Calculated properties

compound & symmetry & theory & remark & net magnetization [μ_B/atom] & expt. \\
\hline
Cu₂SiTeS₂ & No. 44 & DFT-r2SCAN & - & 0.00 & - \\
melilite-type CuBa₂Ge₂O₇ & - & DFT-r2SCAN & - & 0.00 & - \\
LiAg2F4 & Fddd & DFT-r2SCAN & - & 0.14 & - \\
PbPTe₃ & No. 148 & HSE06+D3 & - & 0.00 & - \\
PtNi & No. 166 & PBEsol+SOC & - & 0.46 & PtNi (disordered, Fm-3m): saturation moment per atom 0.25 μB (disordered, vibrating sample magnetometer) \\
GaMg₆O₈ & No. 225 & DFT-r2SCAN & - & 0.07 & - \\
Y2RuCo3 & R-3m & HISS & - & 0.81 & - \\
Rh₄Mn₃Ge & No. 166 & DFT-r2SCAN & - & 0.00 & - \\
MnY₄Ge₈ & No. 25 & DFT-r2SCAN & - & 0.00 & - \\
Li2Mn2Si4O11 & P-1 & r2SCAN+U & - & 0.00 & - \\
W₂CoLa₂Sr₂O₁₂ & No. 166 & r2SCAN+U & - & 0.16 & - \\
IrSr₄O₆ & No. 167 & DFT-r2SCAN & - & 0.09 & - \\
Re₈Hf₃Pt₃Se₁₂S₁₆ & No. 2 & vdW-DF-cx & - & 0.00 & - \\
Co₈Nb₃Ti & No. 156 & DFT-PBEsol & - & 0.27 & - \\
MnMgRbCsF₆ & No. 47 & mBEEF & - & 0.50 & - \\
Cs16Ag7Nd8CuBr48 & Fm-3m & HSEsol & 4f moments left out & 0.00 & - \\